Simulation summary

[HSE06] C4H3N5O3 (No. 14): theoretical band gap = 2.40 eV
[r²SCAN] triclinic Al11Mn4 (-111): specific surface energy = 1.49 J/m²
[r²SCAN] monoclinic PrAl3B4O12: number of electrons in occupied 5d states per Pr atom = 1.1, centre of gravity of the occupied Pr 5d states with respect to the top of the valence band = -3.01 eV, number of electrons in occupied 3p states per Al atom = 0.7, centre of gravity of the occupied Al 3p states with respect to the top of the valence band = -4.63 eV, number of electrons in occupied 2p states per B atom = 1.0, centre of gravity of the occupied B 2p states with respect to the top of the valence band = -4.76 eV
[r²SCAN] Ba3Al4O9 (P-1), at 300 K: κL along a = 2.3 W/m·K, lattice thermal conductivity κl in the b direction = 2.6 W/m·K, κ_lat (c axis) = 2.9 W/m·K
[r²SCAN] Ni2B (No. 140), absolute temperature 600 K: frequency at 50% cumulative lattice thermal conductivity = 124 cm^-1, frequency at 90% cumulative lattice thermal conductivity = 258 cm^-1
[r²SCAN] EuLa2Si2 (No. 127): DOS at EF = 0.68 per eV per atom
[r²SCAN] MnFe3 (I4/mmm): interband ε2 at 0.5 eV = 66, interband ε2 at 0.75 eV = 54, interband ε2 at 1 eV = 47, interband ε2 at 1.25 eV = 46, interband ε2 at 1.5 eV = 45, interband ε2 at 2 eV = 29
[r2SCAN+U] Mg15V2O18 (C2): shear modulus μ = 128 GPa, elastic modulus (E) = 304 GPa
[r²SCAN] AlIr7 (No. 225): real dielectric function ε1(633 nm) = -16, absorptive part ε2 of the complex permittivity for 633 nm light = 32
[r2SCAN+D3(BJ)] Ti2WS2Se4 (No. 156), keeping the WMo2S2Se4 lattice: average nearest-neighbor distance = 2.480 Å, mean Ti-site bond distance (CN = 6) = 2.507 Å
[r2SCAN with the coupling to phonons] Zr2ZnC (Cmcm): electronic heat capacity coefficient calculated with r2SCAN, after any correction for spin-orbit interaction = 4.54 mJ/(mol K²)
[PBEsol] Ag2Y2Se3S (No. 8), under 8 GPa pressure: lowest optical-branch frequency at the BZ center (negative for an imaginary mode) = 59.31 cm^-1, average ε∞ = 10.02, orientationally averaged refractive index in the long-wavelength limit = 3.165
[WC] Y2Ni3MnGe4 (P-4m2): DOS within ~0.2 eV of EF = 0.529 states/eV per atom, electron spin polarization in an energy window around EF = 17.30 %, maximum local spin moment = 2.824 μB
[r²SCAN] GaTi6Sb2 (No. 189): L* (CIELAB colour) = 74, CIE 1976 a* coordinate = 5, CIELAB b* = -4, chroma C* = 7
[r²SCAN] Nb4YN6 (No. 63): enthalpy of formation = -1.38 eV/atom
[r2SCAN+rVV10] Sr (111) deposited on anti-CdI2-type Nb2C (01−11): ideal work of separation = 1.79 J/m², effective work of adhesion min(W_sep, 2γ_metal) = 0.859 J/m², contact angle (CA) = 0 degrees, interfacial spacing d = 2.71 Å
[r²SCAN] Pt12CrV3 (No. 123): saturation magnetization = 0.34 T, spin polarization P at the Fermi energy = 55 %
[r2SCAN+U] MgW2O6 (Pmn21): shear modulus μ = 81.9 GPa, elastic modulus (E) = 206 GPa, Poisson coefficient = 0.26, ρ_calc = 7.78 g/cm³, bulk modulus B = 140 GPa, universal anisotropic index = 1.0
[r2SCAN+U] spinel Fe2CoO4 (No. 227): F_vib including zero-point energy at 50 K = 66 meV per atom, F_vib including zero-point energy at 100 K = 65 meV per atom, F_vib including zero-point energy at 200 K = 57 meV per atom, F_vib including zero-point energy at 298 K = 42 meV per atom, F_vib including zero-point energy at 600 K = -39 meV per atom, F_vib including zero-point energy at 1000 K = -203 meV per atom
[MACE-MPA-0 (machine-learned potential)] Sn2Ni3Sb (No. 63): volume = 17.6 Å3/atom
[r²SCAN] IrMg2Si2 (No. 127): real dielectric function ε1(633 nm) = 9.7, absorptive part ε2 of the complex permittivity for 633 nm light = 11
[OFR2] CuAu2Sc3 (No. 164): DOS within ~0.4 eV of EF = 0.741 states/eV per atom
[r²SCAN] LaRhGa6 (P4/mmm): electric field gradient Vzz at La = 6.22 ×10²¹ V/m², η of the EFG at La = 0.00, absolute value of eQV_zz/h at the lanthanum nucleus = 31.0 MHz, La NQR frequency ν_NQR (highest line) = 6.64 MHz, electric field gradient Vzz at Rh = 0.61 ×10²¹ V/m², η of the EFG at Rh = 0.00
[r2SCAN+rVV10] Ca2AsBr (No. 166): ρ_calc = 3.51 g/cm³, energy relative to the most stable decomposition products = 10 meV per atom, E_coh per atom = 4.05 eV/atom